First-principles data

- monoclinic Na<sub>2</sub>Cu<sub>2</sub>ThS<sub>4</sub> (space group C2/m): DFT (r2SCAN) effective electron mass in the c direction 0.51 mₑ, electron effective mass along [010] 0.76 mₑ, conduction-band effective mass along the bc-plane normal 12 mₑ
- rhombohedral Sc<sub>2</sub>AlSe (space group R3m), lattice parameters set to Sc<sub>2</sub>InSe values: DFT (r2SCAN) D(E) averaged from about 0.2 eV below to about 0.2 eV above E<sub>F</sub> 0.643 states/eV per atom, average Fermi velocity 3.081 10⁵ m/s
- orthorhombic NaMgIrO<sub>4</sub> (space group Imma): hybrid DFT (HSE06) calculated band gap E<sub>g</sub> 2.0 eV
- ZrY metallic glass (atomic ratio Zr:Y = 67:33): DFT (r2SCAN) (remark: a learned potential made the glass; some cells are partly ordered; not converged) absolute Seebeck coefficient at 300 K 1.3 μV K⁻¹
- monoclinic C<sub>4</sub>H<sub>4</sub>N<sub>8</sub>O<sub>2</sub> (space group P2<sub>1</sub>/c): r2SCAN+rVV10 effective electron mass at 3° to the [101] direction 4.6 mₑ, effective electron mass at 4° to the [10−1] direction 6.1 mₑ, electron effective mass along [010] 11 mₑ
- tetragonal CaNi<sub>4</sub>As<sub>3</sub> (space group P4/mmm): DFT (r2SCAN) absorption cross section per unit volume of a small sphere in water from 400 to 700 nm 22 μm²/μm³, absorption cross section per unit volume of a small sphere in water from 700 to 1350 nm 7.6 μm²/μm³
- triclinic niobium(V) bromide (space group P-1): DFT-PBE E<sub>form</sub> -0.9 eV/atom; vs measured: NbBr5 (phase not stated): formation enthalpy -131.53 kcal/mol, or -0.95062 eV/atom (298 K)
- tetragonal LaAgOSe (space group P4/nmm): DFT (r2SCAN) E<sub>form</sub> -2.2 eV/atom
- Pm-3m NiAl(110) on C2/m BaBiO3(10-1): r2SCAN+rVV10 shortest interatomic distance across the interface 1.84 Å, dipole-induced potential shift at the interface 0.69 eV
- orthorhombic EuZnGeS<sub>4</sub> (space group Fddd): DFT (r2SCAN) n(Eu 5d) per atom summed over filled states 1.3, n(Eu 4f) per atom summed over filled states 6.8, E<sub>F</sub>-referenced center of mass of the occupied Eu 4f partial DOS -0.21 eV, n(Zn 3d) per atom summed over filled states 10, E<sub>F</sub>-referenced center of mass of the occupied Zn 3d partial DOS -7.42 eV, n(Ge 4s) per atom summed over filled states 1.2
- monoclinic Ca<sub>2</sub>CmSbO<sub>6</sub> (space group Pc): DFT (r2SCAN) ΔE<sub>hull</sub> 0.0 meV atom⁻¹, cohesive energy per atom 5.61 eV/atom, ρ<sub>calc</sub> 6.77 g/cm3, M<sub>tot</sub> 7 μB per formula unit, SOC-corrected formation energy -2.848 eV/atom
- tetragonal Co<sub>3</sub>PtAl<sub>4</sub> (space group P4/mmm), Ge<sub>Al</sub> defect, 1 of 16 replaced: DFT (r2SCAN) D(E) averaged from about 0.4 eV below to about 0.4 eV above E<sub>F</sub> 0.447 states/eV per atom